## double perovskite Ba$_2$NiMoO$_6$
Boltzmann equation in the hybrid HSE06 results
remark: without scattering by spins
max/min LTC anisotropy at 300 K (DFT-HSE06 + BTE): 1.00
LTC in the most thermally resistive direction at 300 K from the phonon Boltzmann equation at the HSE06 level: 5.81 W/m·K
average κ$_L$ at 300 K (HSE06, BTE): 5.81 W/m·K